MgSn3 (space group Pm-3m)
functional: DFT-r2SCAN
compression modulus: 51 GPa

Ba2Te3 (space group P-1)
functional: r²SCAN+rVV10
Ba 5p electron count per atom (filled states): 6.0
centre of gravity of the occupied Ba 5p states with respect to the top of the valence band: -13.22 eV
Te 5s electron count per atom (filled states): 1.9
centre of gravity of the occupied Te 5s states with respect to the top of the valence band: -10.17 eV
Te 5p electron count per atom (filled states): 5.0
centre of gravity of the occupied Te 5p states with respect to the top of the valence band: -1.76 eV

HgNa2O2 (space group I4/mmm), Li on the Hg site (Li_Hg), at the chemical potential limit most favorable to the defect
functional: r²SCAN with HSE06 band edges
remark: further charges may be stable
formation energy at the VBM for charge state -1: 2.88 eV

Y2TaRu3 (space group Cmmm)
functional: DFT-r2SCAN
elastic constant C11: 257 GPa
elastic constant C12: 135 GPa
elastic constant C13: 88.9 GPa
elastic constant C22: 255 GPa
elastic constant C23: 88.3 GPa
elastic constant C33: 278 GPa